We ran r²SCAN on Ti₃MoMn₄ in Im3̄m, cubic and found that its D_calc is 7.28 g/cm³, its cohesion energy is 4.15 eV/atom and its Fermi-level density of states is 0.58 per eV per atom.
When rutile-type ZrO₂ is calculated with r²SCAN, the D_calc is 5.30 g/cm³ and the cohesion energy is 7.47 eV/atom. When ZrO2 (monoclinic, P21/c) is measured, the cohesive energy is 7.562 eV per atom (0 K). When ZrO2 (phase not stated) is measured, the density is 6.1 g/cm³ (ceramic, hot isostatically pressed).
When ZrTe₂ in C2/m, monoclinic is calculated with r²SCAN, the D_calc is 6.000 g/cm³, the mean NN distance is 2.874 Å, the lattice parameter a is 21.51 Å, the b-axis lattice constant is 4.041 Å, the cell length c is 6.619 Å and the ∠(a, c) of the conventional cell is 90.89 °. Measurements on ZrTe2 (P-3m1) find a density of 6.38 g/cm³.
When BeZn₂CdTe₄ in P4̄2m, tetragonal is calculated with r²SCAN, the D_calc is 5.544 g/cm³, the mean NN distance is 2.574 Å, the lattice parameter a is 6.136 Å, the cell length c is 6.067 Å and the average distance from the Cd site to its 4 nearest neighbors is 2.786 Å.
When glassy Se-As (11 at.% As, balance Se) is calculated with r²SCAN+rVV10 (remark: a learned potential made the glass), the material density is 4.228 g/cm³, the modulus of elasticity in tension is 12.655 GPa, the mean coordination number (MCN) is 2.106, the mean bond length ⟨d⟩ is 2.377 Å and the energy of formation from the elements is 0.060 eV/atom.
We ran r²SCAN on Nb₅Ga₃ in I4/mcm, tetragonal and found that its D_calc is 8.32 g/cm³, its ΔE vs. competing phases is 10 meV per atom, its cohesion energy is 5.50 eV/atom and its Fermi-level density of states is 0.52 per eV per atom.
When AgNbO3 in Pbcm is calculated with r²SCAN, the D_calc is 6.75 g/cm³, the ΔE vs. competing phases is 15 meV per atom and the cohesion energy is 5.64 eV/atom. When AgNbO3 (perovskite type) is measured, the density is 6.782 g/cm³ (X-ray cell volume).
We ran r²SCAN on LiCo₅Al₆ in P3̄m1, trigonal and found that its D_calc is 5.57 g/cm³, its ΔE vs. competing phases is 28 meV per atom, its cohesion energy is 4.35 eV/atom and its Fermi-level density of states is 0.27 per eV per atom.
When InGa₃B₄Se₈ in P3m1, trigonal is calculated with HSE06+D3, the D_calc is 5.000 g/cm³, the mean NN distance is 2.212 Å, the lattice parameter a is 3.481 Å, the cell length c is 31.61 Å and the average distance from the B site to its 4 nearest neighbors is 2.174 Å.
When glassy tin aluminum zinc hafnium oxide (Sn₀.₆₄Al₀.₁₇Zn₀.₁₃Hf₀.₀₆O₁.₇₈₅) is calculated with r²SCAN+rVV10 (remark: a learned potential made the glass), the material density is 6.317 g/cm³, the modulus of elasticity in tension is 134 GPa, the average cation CN is 5.59, the mean bond length ⟨d⟩ is 2.030 Å and the energy of formation from the elements is -2.08 eV/atom.
When InGa₃Al₃As₇ in R3m, rhombohedral is calculated with r²SCAN, the D_calc is 4.673 g/cm³, the mean NN distance is 2.465 Å, the lattice parameter a is 4.053 Å, the cell length c is 69.66 Å and the average distance from the As site to its 4 nearest neighbors is 2.485 Å.
We ran r²SCAN+rVV10 on BiRuO₅ in P1, triclinic and found that its D_calc is 7.45 g/cm³, its ΔE vs. competing phases is 171 meV per atom and its cohesion energy is 4.26 eV/atom.